{"formula": "RbBaSb", "sg": "#194", "case": "(11-24) surface", "xc": "r²SCAN", "E_surf [J m⁻²]": 0.35}